[DFT-LDA] Ge3Pb5 (space group R3m): min. optical phonon freq. at Γ (imag. as negative) = 18.86 cm-1
[HSE] AgPd2PtS4 (space group P42/m): calculated energy gap = 0.00 eV
[GGA-PBEsol] SrCaO2 (space group P4/mmm), at 4 GPa: atomic volume = 14.8 Å³/atom
[HSE] rutile (TiO2), interstitial Li atom (remark: further charges may be stable): emission linewidth at 300 K for hole capture by the 0 charge state = 0.66 eV
[r²SCAN] La2Pd3Ga2 (space group Cmcm): mean La Bader volume = 21.9 Å^3, mean Pd Bader volume = 23.7 Å^3, mean Ga Bader volume = 16.8 Å^3
[r²SCAN] Rh2Sc (space group Fd-3m): R(450 nm) = 72 %, R(550 nm) = 73 %, R(633 nm) = 72 %, R(650 nm) = 72 %
[r²SCAN] V3Pd on InAlP2(110): interface energy = 0.35 J m-2
[r²SCAN] SnIrNb6 (space group Pm-3): atomic volume = 17.8 Å³/atom
[r2SCAN+U] Fe4ZnCu3O12 (space group Im-3): NN Cu–O separation = 1.85 angstrom, NN Fe–O separation = 1.97 angstrom, NN Zn–O separation = 2.58 angstrom
[r²SCAN] Cu2La (space group I4_1/amd): CIE L* = 83, CIELAB red-green coordinate a* = 3, b* coordinate in CIELAB colour space = 17, CIELAB chroma C* = 17
[r2SCAN+rVV10] FeK2Se2 (space group Ibam): number of 3p electrons per potassium atom in filled states = 6.0, K 3p-band center vs. VBM (occupied states) = -14.42 eV, number of 3d electrons per iron atom in filled states = 6.4, Fe 3d-band center vs. VBM (occupied states) = -2.95 eV, number of 4p electrons per selenium atom in filled states = 5.2, Se 4p-band center vs. VBM (occupied states) = -2.60 eV
[r²SCAN] ThRa2O4 (space group Pbam): E(VB) − E(VB−1) = 0.00 eV
[MVS] Zn3Cd2S2Te3 (space group R3m), +2% biaxial strain in the (0001) plane: calculated minimum vertical band gap = 1.290 eV
[r²SCAN] PdCuZn6 (space group C2/m): number of 4d electrons per palladium atom in filled states = 9.6, Pd 4d-band center vs. EF (occupied states) = -3.35 eV, number of 3d electrons per copper atom in filled states = 9.8, Cu 3d-band center vs. EF (occupied states) = -3.30 eV, number of 3d electrons per zinc atom in filled states = 10, Zn 3d-band center vs. EF (occupied states) = -7.74 eV
[r2SCAN+U] Rb2CoF5 (space group Pmmm): mean Rb Bader volume = 25.2 Å^3, mean Co Bader volume = 7.1 Å^3, mean F Bader volume = 15.4 Å^3
[r2SCAN+rVV10] InPtF6 (space group C2/m): formation energy = -1.99 eV atom⁻¹
[r²SCAN] H6O2KAlF6 (space group Pa-3): mean K Bader volume = 19.2 Å^3, mean Al Bader volume = 3.0 Å^3, mean O Bader volume = 17.6 Å^3, mean H Bader volume = 1.2 Å^3, mean F Bader volume = 15.5 Å^3
[r2SCAN with the coupling to phonons] AuPdH (space group R3m): linear specific heat coefficient at the r2SCAN level = 2.23 mJ/(mol K²)
[r2SCAN+rVV10] K4HgP2 (space group R-3m), at 300 K: frequency at which the normalised accumulated lattice thermal conductivity reaches 50% = 27 cm-1, frequency at which the normalised accumulated lattice thermal conductivity reaches 90% = 97 cm-1
[r²SCAN] ZnRh4Ca2As3 (space group P-4m2): modulus of the zinc nuclear quadrupole coupling e²Qq/h = 1.31 MHz, highest ν_NQR(Zn) = 0.394 MHz
[r²SCAN] AuPd8Ti2 (space group C2/m): ε2 at 3 eV excluding the intraband (Drude) term = 17, ε2 at 5 eV excluding the intraband (Drude) term = 6.4
[r²SCAN] AlV7 (space group Cmmm): shortest V–V distance = 2.47 angstrom, NN V–Al separation = 2.63 angstrom
[r²SCAN] CoZrScGe2 (space group C2/m): mean Sc Bader volume = 10.9 Å^3, mean Zr Bader volume = 16.6 Å^3, mean Co Bader volume = 14.7 Å^3, mean Ge Bader volume = 21.0 Å^3
[HSEsol] Zr4CN (space group Cmmm), +1% biaxial strain in the (010) plane: min. optical phonon freq. at Γ (imag. as negative) = 78.70 cm-1